{"compound": "Sc5S6", "space_group": "C2/m", "method": "DFT-r2SCAN", "λ at the reflectance dip [nm]": 560, "R at the reflectance dip [%]": 6}
{"compound": "(001)-oriented Mg2Co3O8 surface", "space_group": "P-1", "system": "Mg termination above 4 O, from the bulk band edges", "method": "DFT-HSE06", "surface ionisation energy [eV]": 7.7}
{"compound": "LaAu3Ga7", "space_group": "R-3c", "method": "DFT-r2SCAN", "interband part of Im ε(ω) at a photon energy of 0.5 eV": 42, "interband part of Im ε(ω) at a photon energy of 0.75 eV": 45, "interband part of Im ε(ω) at a photon energy of 1 eV": 56, "interband part of Im ε(ω) at a photon energy of 1.25 eV": 57, "interband part of Im ε(ω) at a photon energy of 1.5 eV": 49, "interband part of Im ε(ω) at a photon energy of 2 eV": 33}
{"compound": "Li2CdSn", "space_group": "Fm-3m", "method": "PBEsol with spin–orbit coupling", "Tc with μ* = 0.10 [K]": 2.6, "Tc with μ* = 0.16 [K]": 1.3}
{"compound": "HfZrTiPd4As4", "space_group": "Pm", "method": "DFT-r2SCAN", "shear modulus G [GPa]": 56.2, "E-modulus [GPa]": 148, "Poisson's ratio ν": 0.32, "ρ [g/cm^3]": 8.97, "bulk modulus B [GPa]": 135, "elastic anisotropy (universal index)": 0.22}
{"compound": "SbO2F", "space_group": "Cc", "system": "oxygen-on-fluorine antisite", "method": "r2SCAN with HSE06 band edges", "remark": "further charges may be stable", "number of singly occupied orbitals in the 0 charge state": 1, "number of singly occupied orbitals in the -1 charge state": 0.00}
{"compound": "a-As14Sn11Te75", "method": "r2SCAN with HSE06's shift", "remark": "a learned potential made the glass; this method failed a lab check: Tauc gap, between like materials", "calculated Tauc gap [eV]": 0.375}
{"compound": "CaY2O4", "space_group": "Cmcm", "system": "N on O's site, site 4a at 0 0 0", "method": "r2SCAN with HSE06 band edges", "(0/+1) donor level above the valence band [eV]": 0.93, "(0/+1) donor level below the conduction band [eV]": 3.79, "(−1/0) acceptor level above the valence band [eV]": 2.05, "(−1/0) acceptor level below the conduction band [eV]": 2.67}
{"compound": "WRu", "space_group": "P4_2/mmc", "method": "DFT-r2SCAN", "calculated energy band gap [eV]": 0.0, "experiment": "WRu (phase not stated): band gap = 0 eV (a metal, no gap)"}
{"compound": "Ba3SnO", "space_group": "Imma", "method": "DFT-HSE06", "calculated energy band gap [eV]": 0.0}
{"compound": "Ca3Ni4Zn2", "space_group": "C2/m", "method": "DFT-r2SCAN", "elastic modulus c44 [GPa]": 40.9, "elastic modulus c55 [GPa]": 23.5, "elastic modulus c66 [GPa]": 24.8, "elastic modulus c15 [GPa]": -8.6, "elastic modulus c25 [GPa]": 7.8, "elastic modulus c35 [GPa]": 11.7}
{"compound": "Ba2ZnMoO6", "space_group": "Fm-3m", "system": "F on O's site", "method": "r2SCAN with HSE06 band edges", "remark": "further charges may be stable", "spectral width of the emission at T = 300 K (h⁺ capture, initial q = 0) [eV]": 0.63}
{"compound": "YRuPd2B", "space_group": "P4/mmm", "method": "DFT-r2SCAN", "unscreened Drude plasma energy [eV]": 2.36, "minimum unscreened plasma energy over polarizations [eV]": 2.21, "lowest bulk plasmon energy [eV]": 13.16, "total solar absorptance of an opaque surface [%]": 46, "fraction of daylight transmitted by a 10-nm-thick film [%]": 18, "hyperbolic bandwidth [eV]": 0.00}
{"compound": "RbGeSbTe3", "space_group": "P21/m", "method": "r2SCAN+rVV10", "average volume of rubidium atoms by Bader partitioning [Å^3]": 29.2, "average volume of germanium atoms by Bader partitioning [Å^3]": 21.9, "average volume of antimony atoms by Bader partitioning [Å^3]": 24.1, "average volume of tellurium atoms by Bader partitioning [Å^3]": 44.5}
{"compound": "InSe2", "space_group": "P-3m1", "method": "MACE-MPA-0 (machine-learned potential)", "elastic stiffness constant C11 [GPa]": 63.10, "elastic stiffness constant C12 [GPa]": 26.07, "elastic stiffness constant C13 [GPa]": 8.25, "elastic stiffness constant C33 [GPa]": 21.83, "elastic stiffness constant C44 [GPa]": -8.84}
{"compound": "CdIn2SiN4", "space_group": "I-42m", "system": "pressure: 5 GPa", "method": "MACE-MPA-0 (machine-learned potential)", "lowest q = 0 optical phonon frequency ν_opt (minus sign if imaginary) [cm-1]": 102.3}